Simulation summary

Task: estimate the r²SCAN+rVV10 result for Ca₃Te₂Se (No. 71) (at T = 300 K).
Answer: lattice thermal conductivity κ_L 7.0 W/(m·K), lattice thermal conductivity without isotope scattering 7.2 W/(m·K), lattice contribution to the thermal conductivity with 100 nm grains 3.9 W/(m·K), phonon thermal diffusivity 5.3 mm²/s, C_V per unit volume 1.33 MJ/(m³ K) and specific-heat-weighted anharmonic phonon linewidth in percent of frequency 1.8

Task: estimate the DFT (r2SCAN) result for TbRuGe (Pnma).
Answer: N(E_F) 0.73 per eV per atom

Q: What does DFT (r2SCAN) give for Ba2YRuO6 (Fm-3m)?
A: The energy above the convex hull is 0.0 meV per atom, the atomisation energy per atom is 5.91 eV/atom and the ρ_calc is 6.40 g/cc.

Q: What does HSE06+BSE give for NbGaO₄ (No. 12) (+3% biaxial strain parallel to (001))?
A: The binding energy E_b of the lowest-energy direct exciton is 1.058 eV, the energy of the first bright exciton is 4.412 eV and the RI at 589 nm (incl. excitons) is 2.181.

Task: estimate the r²SCAN+U and HSE06 result for SnMnZnO₄ (No. 91) (remark: signs depend on the cell's orientation).
Answer: piezoelectric strain coefficient d14 1.4 pC/N

Q: What does r²SCAN+rVV10 shifted to the HSE06 gap give for C₁₂H₁₄N₄O₆ (No. 2)?
A: The n(589 nm) at 31° from the b axis is 1.57, the refractive index at 589 nm for light polarized at 50° to a is 1.76 and the n(589 nm) at 28° from c is 1.85.

Q: What does r²SCAN+rVV10 give for the (213) surface of AgCl₂ (No. 141)?
A: The surface energy per unit area is 0.26 J m-2.

Task: estimate the r²SCAN + SOC result for WCu₂O₄ (No. 2) (remark: The undoped crystal's own electrons and holes change the coefficient by 10 μV/K or more up to 10¹⁹ per cm³ at 900 K, and the second set's often at heavier doping and lower temperature too. Those values, of which some even have their sign reversed, hang on the gap, and on giving electrons and holes the same relaxation time. r2SCAN usually makes a gap too narrow. HSE06 gives these bands a gap of 2.29 eV; The holes are so heavy that they may hop rather than move in bands, which the calculation assumes).
Answer: ratio of electrical conductivity to relaxation time at 600 K without doping 4.8e-05 ×10¹⁸ per Ω m s and ratio of electrical conductivity to relaxation time at 900 K without doping 0.0036 ×10¹⁸ per Ω m s

Task: estimate the DFT (r2SCAN) result for AgPd2Te2 (C2/m).
Answer: bulk modulus 51 GPa

Q: What does r²SCAN+U give for MnLuF₇ (No. 11)?
A: The computed E_g is 3.10 eV.

Q: What does DFT-PBEsol give for ScZnSe₂ (No. 166)?
A: The lowest zone-center optical phonon frequency (negative if imaginary) is 82.89 cm^-1, the phonon resistivity ρ_ph perpendicular to c at T = 300 K is 66.64 micro-ohm cm, the c-axis ρ_e-ph at 300 K is 36.73 micro-ohm cm, the total EPC strength λ is 0.395 and the electron mean free path at 300 K is 4.340 nm.

Q: What does r²SCAN+rVV10 give for a neutral W-on-Te antisite (site 6 of 7) in WV3SeTe7 (R3m) (36-atom cell)?
A: The mean outward displacement of first-shell atoms from the defect site is 0.123 Å and the maximum atomic displacement in the host lattice is 0.225 Å.

Q: What does MACE-MPA-0 (machine-learned potential) give for MgCa₂N₂ (No. 12) (-1% biaxial strain parallel to (001))?
A: The V/N is 17.2 A^3/atom.

Q: What does DFT (r2SCAN) give for Pt₃Co₇ (No. 12)?
A: The Pt-projected spin moment magnitude from a calculation with spin-orbit coupling is 0.36 Bohr magnetons and the total spin magnetization with SOC is 14.97 μB per formula unit.

Q: What does DFT (r2SCAN) give for WPt6Ag (P4/mmm)?
A: The η_Q(W) is 0.00, the main component V_zz of the EFG tensor at Ag is 4.19 ×10²¹ V/m² and the η_Q(Ag) is 0.00.

Task: estimate the DFT-PBEsol result for MgCd2Zn2Te5 (Imm2) (remark: doubtful).
Answer: mean clamped-ion dielectric constant 8.200 and direction-averaged n(0) 2.864

Q: What does DFT (r2SCAN) give for TaZr₅N₆ (No. 12)?
A: The bare plasma frequency ω_pl is 8.01 eV, the RMS Fermi velocity is 9.19 ×10⁵ m/s, the product of electrical resistivity ρ and carrier mean free path λ is 7.30 ×10⁻¹⁶ Ω m², the smallest principal plasma frequency is 7.91 eV, the highest plasma frequency ω_p in any direction is 8.14 eV and the resistivity–mean free path product along the best axis is 7.03 ×10⁻¹⁶ Ω m².

Q: What does r²SCAN+U give for V₂OF₄ (No. 15)?
A: The maximum sphere-projected spin moment is 1.48 Bohr magnetons and the energy of the lowest competing magnetic order relative to the lowest altermagnetic order is -191 meV per magnetic atom.

Q: What does DFT (r2SCAN) give for Am₃AlCoS₇ (No. 173)?
A: The V/N is 21.4 A^3/atom.

Q: What does DFT-PBEsol give for CaMg2P2 (P-3m1) (-1.2% uniaxial strain along [0001])?
A: The lowest zone-center optical phonon frequency (negative if imaginary) is 166.4 cm^-1, the direction-averaged lattice contribution to the thermal conductivity at 300 K is 8.053 W/(m·K), the lattice contribution to the thermal conductivity normal to the c axis at 300 K is 8.077 W/(m·K), the c-axis phonon thermal conductivity κ_ph at T = 300 K is 8.003 W/(m·K) and the average κ_L at 300 K (isotopically pure) is 8.257 W/(m·K).

Q: What does r²SCAN+rVV10 with HSE06 band edges give for a vacancy on the tellurium sublattice in CdHg₂MgTe₄ (No. 121) (in the growth limit that most favours this defect)?
A: The charge-state +2 formation energy (E_F at the VB maximum) is 0.60 eV, the charge-state 0 formation energy (E_F at the VB maximum) is 1.80 eV, the charge-state -1 formation energy (E_F at the VB maximum) is 2.95 eV and the charge-state -2 formation energy (E_F at the VB maximum) is 3.50 eV.

Task: estimate the r²SCAN+rVV10 with HSE06 band edges result for interstitial germanium in layered monoclinic GeS₂ (in the growth limit that most favours this defect) (remark: further charges may be stable).
Answer: defect formation enthalpy with the Fermi energy at midgap 1.31 eV

Task: estimate the DFT (r2SCAN) result for FeCo2Ni (P4/mmm).
Answer: formation energy per atom -0.06 eV/atom

Task: estimate the SevenNet-l3i5 (machine-learned potential) result for YGeTaO₆ (No. 163) (lattice parameters set to YTiTaO₆ values).
Answer: bulk modulus 140 GPa